Calculations on conduction electrons in rhombohedral AlB2InO6 [No. 148] with r²SCAN+SOC yield an absolute Seebeck coefficient S(T = 300 K) at doping level N = 1e+18 cm⁻³ of -436 μV K⁻¹, an absolute Seebeck coefficient S(T = 300 K) at doping level N = 1e+19 cm⁻³ of -243 μV K⁻¹, an absolute Seebeck coefficient S(T = 300 K) at doping level N = 1e+20 cm⁻³ of -86 μV K⁻¹ and an absolute Seebeck coefficient S(T = 300 K) at doping level N = 1e+21 cm⁻³ of -21 μV K⁻¹.
Calculations on conduction electrons in triclinic CsS3 [No. 2] with HSE06+SOC yield an absolute Seebeck coefficient S(T = 300 K) at doping level N = 1e+18 cm⁻³ of -586 μV K⁻¹, an absolute Seebeck coefficient S(T = 300 K) at doping level N = 1e+19 cm⁻³ of -388 μV K⁻¹, an absolute Seebeck coefficient S(T = 300 K) at doping level N = 1e+20 cm⁻³ of -196 μV K⁻¹ and an absolute Seebeck coefficient S(T = 300 K) at doping level N = 1e+21 cm⁻³ of -29 μV K⁻¹.
Calculations on holes in AuSnAs [C2] with r²SCAN+SOC (remark: The undoped crystal's own electrons and holes change the coefficient by 10 μV/K or more up to 10¹⁹ per cm³ at 300 K, up to 10²⁰ at 600 K and up to 10²⁰ at 900 K, and the second set's often at heavier doping and lower temperature too. Those values, of which some even have their sign reversed, hang on the gap, and on giving electrons and holes the same relaxation time. r2SCAN usually makes a gap too narrow. HSE06 gives these bands a gap of 0.14 eV) yield an absolute Seebeck coefficient S(T = 300 K) at doping level N = 1e+18 cm⁻³ of -33 μV K⁻¹, an absolute Seebeck coefficient S(T = 300 K) at doping level N = 1e+19 cm⁻³ of 130 μV K⁻¹, an absolute Seebeck coefficient S(T = 300 K) at doping level N = 1e+20 cm⁻³ of 98 μV K⁻¹ and an absolute Seebeck coefficient S(T = 300 K) at doping level N = 1e+21 cm⁻³ of 35 μV K⁻¹.
Calculations on electrons in BiVO4 [Pbcn] with r²SCAN+SOC yield an absolute Seebeck coefficient S(T = 300 K) at doping level N = 1e+18 cm⁻³ of -740 μV K⁻¹, an absolute Seebeck coefficient S(T = 300 K) at doping level N = 1e+19 cm⁻³ of -542 μV K⁻¹, an absolute Seebeck coefficient S(T = 300 K) at doping level N = 1e+20 cm⁻³ of -345 μV K⁻¹ and an absolute Seebeck coefficient S(T = 300 K) at doping level N = 1e+21 cm⁻³ of -156 μV K⁻¹.
Calculations on holes in the valence band of monoclinic GeO6Ta2 [No. 9] with r²SCAN+SOC yield an absolute Seebeck coefficient S(T = 300 K) at doping level N = 1e+18 cm⁻³ of 650 μV K⁻¹, an absolute Seebeck coefficient S(T = 300 K) at doping level N = 1e+19 cm⁻³ of 451 μV K⁻¹, an absolute Seebeck coefficient S(T = 300 K) at doping level N = 1e+20 cm⁻³ of 255 μV K⁻¹ and an absolute Seebeck coefficient S(T = 300 K) at doping level N = 1e+21 cm⁻³ of 78 μV K⁻¹.
Calculations on holes in the valence band of hexagonal GeNb3S6 [No. 193] with r²SCAN+SOC (remark: The undoped crystal's own electrons and holes change the coefficient by 10 μV/K or more up to 10²¹ per cm³ at 300 K, up to 10²¹ at 600 K and up to 10²¹ at 900 K, and the second set's often at heavier doping and lower temperature too. Those values hang on the overlap, and on giving electrons and holes the same relaxation time. r2SCAN can close a real gap. HSE06 gives these bands no gap) yield an absolute Seebeck coefficient S(T = 300 K) at doping level N = 1e+18 cm⁻³ of 13 μV K⁻¹, an absolute Seebeck coefficient S(T = 300 K) at doping level N = 1e+19 cm⁻³ of 13 μV K⁻¹, an absolute Seebeck coefficient S(T = 300 K) at doping level N = 1e+20 cm⁻³ of 13 μV K⁻¹ and an absolute Seebeck coefficient S(T = 300 K) at doping level N = 1e+21 cm⁻³ of 11 μV K⁻¹.
With HSE06+SOC, we obtain for electrons in LiSrAl3N4 [P-1] an absolute Seebeck coefficient S(T = 300 K) at doping level N = 1e+18 cm⁻³ of -416 μV K⁻¹, an absolute Seebeck coefficient S(T = 300 K) at doping level N = 1e+19 cm⁻³ of -223 μV K⁻¹, an absolute Seebeck coefficient S(T = 300 K) at doping level N = 1e+20 cm⁻³ of -71 μV K⁻¹ and an absolute Seebeck coefficient S(T = 300 K) at doping level N = 1e+21 cm⁻³ of -47 μV K⁻¹.
With r²SCAN+SOC, we obtain for electrons in CuGaI4 [I-4] an absolute Seebeck coefficient S(T = 300 K) at doping level N = 1e+18 cm⁻³ of -517 μV K⁻¹, an absolute Seebeck coefficient S(T = 300 K) at doping level N = 1e+19 cm⁻³ of -325 μV K⁻¹, an absolute Seebeck coefficient S(T = 300 K) at doping level N = 1e+20 cm⁻³ of -170 μV K⁻¹ and an absolute Seebeck coefficient S(T = 300 K) at doping level N = 1e+21 cm⁻³ of -65 μV K⁻¹.
Calculations on electrons in Ba2Ta2O7 [Imma] with r²SCAN+SOC yield an absolute Seebeck coefficient S(T = 300 K) at doping level N = 1e+18 cm⁻³ of -452 μV K⁻¹, an absolute Seebeck coefficient S(T = 300 K) at doping level N = 1e+19 cm⁻³ of -259 μV K⁻¹, an absolute Seebeck coefficient S(T = 300 K) at doping level N = 1e+20 cm⁻³ of -102 μV K⁻¹ and an absolute Seebeck coefficient S(T = 300 K) at doping level N = 1e+21 cm⁻³ of -44 μV K⁻¹.
Calculations on conduction electrons in X2-O5Sc2Si with HSE06+SOC yield an absolute Seebeck coefficient S(T = 300 K) at doping level N = 1e+18 cm⁻³ of -681 μV K⁻¹, an absolute Seebeck coefficient S(T = 300 K) at doping level N = 1e+19 cm⁻³ of -482 μV K⁻¹, an absolute Seebeck coefficient S(T = 300 K) at doping level N = 1e+20 cm⁻³ of -284 μV K⁻¹ and an absolute Seebeck coefficient S(T = 300 K) at doping level N = 1e+21 cm⁻³ of -90 μV K⁻¹.
Calculations on holes in In3(BF4)F2 [Cmcm] with HSE06+SOC yield an absolute Seebeck coefficient S(T = 300 K) at doping level N = 1e+18 cm⁻³ of 565 μV K⁻¹, an absolute Seebeck coefficient S(T = 300 K) at doping level N = 1e+19 cm⁻³ of 367 μV K⁻¹, an absolute Seebeck coefficient S(T = 300 K) at doping level N = 1e+20 cm⁻³ of 176 μV K⁻¹ and an absolute Seebeck coefficient S(T = 300 K) at doping level N = 1e+21 cm⁻³ of 40 μV K⁻¹.
With HSE06+SOC, we obtain for holes in the valence band of orthorhombic HgMgTe2 [No. 31] an absolute Seebeck coefficient S(T = 300 K) at doping level N = 1e+18 cm⁻³ of 440 μV K⁻¹, an absolute Seebeck coefficient S(T = 300 K) at doping level N = 1e+19 cm⁻³ of 257 μV K⁻¹, an absolute Seebeck coefficient S(T = 300 K) at doping level N = 1e+20 cm⁻³ of 122 μV K⁻¹ and an absolute Seebeck coefficient S(T = 300 K) at doping level N = 1e+21 cm⁻³ of 26 μV K⁻¹.
With HSE06+SOC, we obtain for electrons in CsSn2Cl5 [I4/mcm] an absolute Seebeck coefficient S(T = 300 K) at doping level N = 1e+18 cm⁻³ of -512 μV K⁻¹, an absolute Seebeck coefficient S(T = 300 K) at doping level N = 1e+19 cm⁻³ of -315 μV K⁻¹, an absolute Seebeck coefficient S(T = 300 K) at doping level N = 1e+20 cm⁻³ of -131 μV K⁻¹ and an absolute Seebeck coefficient S(T = 300 K) at doping level N = 1e+21 cm⁻³ of -88 μV K⁻¹.
Calculations on conduction electrons in monoclinic BiCaO3 [No. 14] with r²SCAN+SOC (remark: The undoped crystal's own electrons and holes change the coefficient by 10 μV/K or more up to 10¹⁸ per cm³ at 900 K, and the second set's often at heavier doping and lower temperature too. Those values hang on the gap, and on giving electrons and holes the same relaxation time. r2SCAN usually makes a gap too narrow. HSE06 gives these bands a gap of 1.44 eV) yield an absolute Seebeck coefficient S(T = 300 K) at doping level N = 1e+18 cm⁻³ of -447 μV K⁻¹, an absolute Seebeck coefficient S(T = 300 K) at doping level N = 1e+19 cm⁻³ of -256 μV K⁻¹, an absolute Seebeck coefficient S(T = 300 K) at doping level N = 1e+20 cm⁻³ of -112 μV K⁻¹ and an absolute Seebeck coefficient S(T = 300 K) at doping level N = 1e+21 cm⁻³ of -49 μV K⁻¹.
With r²SCAN+SOC, we obtain for holes in the valence band of rhombohedral Ba3BiNaO6 [No. 167] an absolute Seebeck coefficient S(T = 300 K) at doping level N = 1e+18 cm⁻³ of 692 μV K⁻¹, an absolute Seebeck coefficient S(T = 300 K) at doping level N = 1e+19 cm⁻³ of 494 μV K⁻¹, an absolute Seebeck coefficient S(T = 300 K) at doping level N = 1e+20 cm⁻³ of 298 μV K⁻¹ and an absolute Seebeck coefficient S(T = 300 K) at doping level N = 1e+21 cm⁻³ of 117 μV K⁻¹.
With HSE06+SOC, we obtain for conduction electrons in cubic La2O4Sr [No. 227] an absolute Seebeck coefficient S(T = 300 K) at doping level N = 1e+18 cm⁻³ of -398 μV K⁻¹, an absolute Seebeck coefficient S(T = 300 K) at doping level N = 1e+19 cm⁻³ of -209 μV K⁻¹, an absolute Seebeck coefficient S(T = 300 K) at doping level N = 1e+20 cm⁻³ of -88 μV K⁻¹ and an absolute Seebeck coefficient S(T = 300 K) at doping level N = 1e+21 cm⁻³ of -41 μV K⁻¹.
With r²SCAN+SOC, we obtain for holes in C2H6N4NaO4P [C2/c] (remark: The holes are so heavy that they may hop rather than move in bands, which the calculation assumes) an absolute Seebeck coefficient S(T = 300 K) at doping level N = 1e+18 cm⁻³ of 732 μV K⁻¹, an absolute Seebeck coefficient S(T = 300 K) at doping level N = 1e+19 cm⁻³ of 534 μV K⁻¹, an absolute Seebeck coefficient S(T = 300 K) at doping level N = 1e+20 cm⁻³ of 335 μV K⁻¹ and an absolute Seebeck coefficient S(T = 300 K) at doping level N = 1e+21 cm⁻³ of 132 μV K⁻¹.
Calculations on conduction electrons in hexagonal S3SeW2 [No. 187] with r²SCAN+SOC (remark: The undoped crystal's own electrons and holes change the coefficient by 10 μV/K or more up to 10¹⁸ per cm³ at 900 K, and the second set's often at heavier doping and lower temperature too. Those values hang on the gap, and on giving electrons and holes the same relaxation time. r2SCAN usually makes a gap too narrow. HSE06 gives these bands a gap of 1.14 eV) yield an absolute Seebeck coefficient S(T = 300 K) at doping level N = 1e+18 cm⁻³ of -564 μV K⁻¹, an absolute Seebeck coefficient S(T = 300 K) at doping level N = 1e+19 cm⁻³ of -368 μV K⁻¹, an absolute Seebeck coefficient S(T = 300 K) at doping level N = 1e+20 cm⁻³ of -184 μV K⁻¹ and an absolute Seebeck coefficient S(T = 300 K) at doping level N = 1e+21 cm⁻³ of -59 μV K⁻¹.
With r²SCAN+SOC, we obtain for holes in MgCd2O3 [P-3m1] (remark: The undoped crystal's own electrons and holes change the coefficient by 10 μV/K or more up to 10¹⁸ per cm³ at 900 K, and the second set's often at heavier doping and lower temperature too. Those values hang on the gap, and on giving electrons and holes the same relaxation time. r2SCAN usually makes a gap too narrow. HSE06 gives these bands a gap of 2.08 eV) an absolute Seebeck coefficient S(T = 300 K) at doping level N = 1e+18 cm⁻³ of 784 μV K⁻¹, an absolute Seebeck coefficient S(T = 300 K) at doping level N = 1e+19 cm⁻³ of 586 μV K⁻¹, an absolute Seebeck coefficient S(T = 300 K) at doping level N = 1e+20 cm⁻³ of 388 μV K⁻¹ and an absolute Seebeck coefficient S(T = 300 K) at doping level N = 1e+21 cm⁻³ of 195 μV K⁻¹.
With r²SCAN+SOC, we obtain for electrons in Ba3SrTa2O9 [P63/mmc] an absolute Seebeck coefficient S(T = 300 K) at doping level N = 1e+18 cm⁻³ of -583 μV K⁻¹, an absolute Seebeck coefficient S(T = 300 K) at doping level N = 1e+19 cm⁻³ of -388 μV K⁻¹, an absolute Seebeck coefficient S(T = 300 K) at doping level N = 1e+20 cm⁻³ of -222 μV K⁻¹ and an absolute Seebeck coefficient S(T = 300 K) at doping level N = 1e+21 cm⁻³ of -101 μV K⁻¹.
With HSE06+SOC, we obtain for holes in the valence band of cubic H4MgNiSr [No. 198] an absolute Seebeck coefficient S(T = 300 K) at doping level N = 1e+18 cm⁻³ of 710 μV K⁻¹, an absolute Seebeck coefficient S(T = 300 K) at doping level N = 1e+19 cm⁻³ of 512 μV K⁻¹, an absolute Seebeck coefficient S(T = 300 K) at doping level N = 1e+20 cm⁻³ of 315 μV K⁻¹ and an absolute Seebeck coefficient S(T = 300 K) at doping level N = 1e+21 cm⁻³ of 132 μV K⁻¹.
Calculations on conduction electrons in K2NiF4-type CdCl4Rb2 with r²SCAN+SOC yield an absolute Seebeck coefficient S(T = 300 K) at doping level N = 1e+18 cm⁻³ of -415 μV K⁻¹, an absolute Seebeck coefficient S(T = 300 K) at doping level N = 1e+19 cm⁻³ of -224 μV K⁻¹ and an absolute Seebeck coefficient S(T = 300 K) at doping level N = 1e+20 cm⁻³ of -79 μV K⁻¹.
Calculations on holes in the valence band of orthorhombic KNbO3 with HSE06+SOC yield an absolute Seebeck coefficient S(T = 300 K) at doping level N = 1e+18 cm⁻³ of 710 μV K⁻¹, an absolute Seebeck coefficient S(T = 300 K) at doping level N = 1e+19 cm⁻³ of 512 μV K⁻¹, an absolute Seebeck coefficient S(T = 300 K) at doping level N = 1e+20 cm⁻³ of 316 μV K⁻¹ and an absolute Seebeck coefficient S(T = 300 K) at doping level N = 1e+21 cm⁻³ of 129 μV K⁻¹.
With HSE06+SOC, we obtain for holes in the valence band of double perovskite Ca2O6ScTa an absolute Seebeck coefficient S(T = 300 K) at doping level N = 1e+18 cm⁻³ of 645 μV K⁻¹, an absolute Seebeck coefficient S(T = 300 K) at doping level N = 1e+19 cm⁻³ of 448 μV K⁻¹, an absolute Seebeck coefficient S(T = 300 K) at doping level N = 1e+20 cm⁻³ of 265 μV K⁻¹ and an absolute Seebeck coefficient S(T = 300 K) at doping level N = 1e+21 cm⁻³ of 135 μV K⁻¹.